Calculated properties

formula; space group; theory; result; experiment
AgFeI4; I-42m, tetragonal; r²SCAN+rVV10; computed minimum direct band gap 0.85 eV; -
β-disodium disulfide; P6_3/mmc, hexagonal; HSE06 hybrid DFT; "computed minimum direct band gap 2.37 eV; volumetric mass density 2.05 g/cc; energy above the lowest-energy combination of other phases -15 meV/atom"; density = 2.05 g/cm³ (β, Li2O2 type)
TlLa5S8; I-4, tetragonal; HSE06 hybrid DFT; computed minimum direct band gap 2.55 eV; -
Tl3TaS4; P-43n, cubic; HSE06 hybrid DFT; computed minimum direct band gap 2.09 eV; Tl3TaS4 (I-43m): optical gap = 2.6 eV (optical transmittance edge)
MgMn2F6; P4_2/mnm, tetragonal; r²SCAN+U; computed minimum direct band gap 4.26 eV; -
Tl2PdSe2; Pbam, orthorhombic; HSE06 hybrid DFT; computed minimum direct band gap 0.88 eV; -
AgCuAl2S4; I-4; r²SCANh; "computed minimum direct band gap 2.95 eV; volumetric mass density 3.71 g/cc"; -
TlAcTe2; Fm-3m, cubic; HSE06 hybrid DFT; computed minimum direct band gap 1.76 eV; -
Be2Al2O5; C2/m, monoclinic; r²SCAN0; "computed minimum direct band gap 9.82 eV; volumetric mass density 3.63 g/cc; energy above the lowest-energy combination of other phases 50 meV/atom"; -
W2MoTe6; Cm; HSE06 hybrid DFT; computed minimum direct band gap 1.39 eV; -
K2LiNi3O8; Pm, monoclinic; r²SCAN+U; computed minimum direct band gap 0.21 eV; -
K3LiAg2As2; C2/m, monoclinic; HSE06 hybrid DFT; "computed minimum direct band gap 1.77 eV; volumetric mass density 3.60 g/cc; energy above the lowest-energy combination of other phases 17 meV/atom"; -
Th3Pt3Sb4; I-43d, cubic; HSE06 hybrid DFT; computed minimum direct band gap 1.44 eV; -
BiCuO2; R-3m; HSE06 hybrid DFT; "computed minimum direct band gap 3.00 eV; computed band gap with SOC 1.30 eV; volumetric mass density 7.36 g/cc; energy above the lowest-energy combination of other phases 105 meV/atom"; -
NaAsTe2; R-3m; HSE06 hybrid DFT; computed minimum direct band gap 1.53 eV; -
RuAsSe; P2_1/c, monoclinic; HSE06 hybrid DFT; computed minimum direct band gap 1.60 eV; -